Calculations on NbZrCN [P3m1] with SevenNet-l3i5 (machine-learned potential) yield a volume of the conventional unit cell of 47.80 Å³ and a number of formula units Z of 1.
With r2SCAN+U, we obtain for Pr2NiRhO6 [P21/c] a unit cell volume of 243.0 Å³ and a number of atoms in the cell of 20.